Computed values

Crystal, Symmetry, System, Functional, Remark, Result
monoclinic La2PtSi2, No. 12, -, r²SCAN, -, 44 component of the elastic stiffness tensor in Voigt notation 51.5 GPa; 55 component of the elastic stiffness tensor in Voigt notation 40.9 GPa; 66 component of the elastic stiffness tensor in Voigt notation 37.2 GPa; 15 component of the elastic stiffness tensor in Voigt notation -10.5 GPa; 25 component of the elastic stiffness tensor in Voigt notation -10.2 GPa; 35 component of the elastic stiffness tensor in Voigt notation -27.1 GPa
tetragonal Tb2O(SeO3)2, No. 138, -, r²SCAN, -, electron effective mass 1.40 m₀
orthorhombic Sn2CAs4, No. 41, -, PET-OMat-S (machine-learned potential), without LO-TO splitting, top zone-centre optical mode 1052 cm^-1
Nd3Si2S8Br, C2/c, "(20-1) surface, ending in S over S, S and S", r²SCAN, -, surface energy σ 0.39 J m-2